Simulation summary

Task: estimate the r²SCAN result for tetragonal BaLa₂N₆ (No. 139).
Answer: cell volume (18 atoms) 281.9 Å³

Q: What does PBEsol give for orthorhombic ScZr₂NbC₄ (No. 65)?
A: The volume of the conventional unit cell is 193.9 Å³, the number of atoms in the cell is 16 and the volume per atom is 12.12 Å³.

Q: What does SevenNet-l3i5 (machine-learned potential) give for thortveitite-type Sc₂Ge₂O₇ (No. 12)?
A: The cell volume V (Z = 2) is 282.9 Å³.

Task: estimate the r²SCAN result for orthorhombic SrPbGeSe₄ (No. 40).
Answer: unit cell volume (28 atoms) 818.5 Å³ and volume per atom 29.23 Å³

Q: What does SevenNet-l3i5 (machine-learned potential) give for orthorhombic SnSeO₅ (No. 62)?
A: The cell volume (28 atoms) is 474.5 Å³.

Q: What does r²SCAN+rVV10 give for cubic Cs₂TlIrCl₆ (No. 225)?
A: The conventional cell volume is 1192 Å³ and the number of atoms in the cell is 40.

Task: estimate the PBEsol result for monoclinic K₂NbCl₂Br₄ (No. 12).
Answer: unit cell volume 523.8 Å³ and number of atoms in the cell 18

Q: What does PBEsol give for orthorhombic Ru₂PtNi (No. 47)?
A: The unit cell volume (4 atoms) is 52.38 Å³.